DFT results

Formula & Space group & Functional & Remark & Total spin moment [μB/formula unit] \\
\hline
LiAgPu$_2$Se$_4$ & #10 & r2SCAN & - & 10.0 \\
CoSn-type RhPb & - & PBE & - & 0.00 \\
TaMn$_4$Au & #216 & LDA & - & 0.00 \\
CaCd$_2$Sb$_2$ & #164 & HSE06 & - & 0.00 \\
Mn3PtN & P-4m2 & HSE06 & - & 0.00 \\
Sr$_2$ZnReO$_6$ & #225 & PBEsol & another spin order may be lower & 0.93 \\
W6Fe7 & R-3m & PBE & - & 2.15 \\
Pt$_4$HgZn$_3$ & #47 & r2SCAN & - & 0.00 \\
layered perovskite K$_2$NiF$_4$ & - & PBEsol+U & other calculations of this phase find no net moment & 2.00 \\
orthorhombic IrSi & - & vdW-DF-cx & - & 0.00 \\
Cd$_5$TeS$_4$ & #119 & HSE06 & - & 0.00 \\
TiRhIrCu & #47 & r2SCAN & - & 0.30 \\